Calculated properties

Crystal, Space group, Theory, Result
orthorhombic Cu2Se2SnTe2Zn, Fmm2, DFT (PBEsol), unit cell volume 810.1 Å³; number of atoms in the cell 32; volume per atom 25.32 Å³
triclinic CuMo2O8Zn, P1, r²SCAN+U, unit cell volume 515.9 Å³; number of formula units Z 3; volume per atom 14.33 Å³
B2 RuSc, Pm-3m, DFT (r2SCAN), unit cell volume (2 atoms) 32.57 Å³
double perovskite Ba2ScTaO6, Fm-3m, DFT (r2SCAN), unit cell volume 558.8 Å³; number of atoms in the cell 40
tetragonal MgO4Se, I-4, DFT (r2SCAN), unit cell volume 221.5 Å³; number of atoms in the cell 12
PbHgIn2Se4, I222, HSEsol, unit cell volume 403.7 Å³; number of atoms in the cell 16
monoclinic Cu8In7RhS8Se8, C2, r²SCANh, unit cell volume (64 atoms) 1426 Å³; volume per atom 22.28 Å³
orthorhombic Ag6Co5Cu, Cmmm, EAM (force field), unit cell volume (Z = 2) 345.3 Å³
Fe2Au5As3, P1, r²SCAN+rVV10, unit cell volume 1353 Å³; number of atoms in the cell 80
Ra2Mg4Se3S3, C2, hybrid DFT (HSE06), unit cell volume 610.3 Å³; number of formula units Z 2; volume per atom 25.43 Å³
Ca2Co2Si, C2/c, DFT (r2SCAN), unit cell volume (Z = 4) 374.0 Å³
tetragonal CoPdSi2Sr2, P-4m2, DFT (r2SCAN), unit cell volume (6 atoms) 147.3 Å³
MgMnTaO6, P42nm, r²SCAN+U, unit cell volume 191.2 Å³; number of atoms in the cell 18
orthorhombic PtTiW2, Ama2, optB88-vdW, unit cell volume (Z = 4) 255.0 Å³
cubic Ag4BiCu4Sb3, P-43m, HISS, unit cell volume 240.0 Å³; number of atoms in the cell 12
monoclinic Ga3InPSb3, Pm, DFT (PBEsol), unit cell volume 222.1 Å³; number of formula units Z 1; volume per atom 27.76 Å³